First-principles data

We ran rev-vdW-DF2 on gold cyanide [P6mm] and found that its unit cell volume is 50.94 Å³ and its number of atoms in the cell is 3.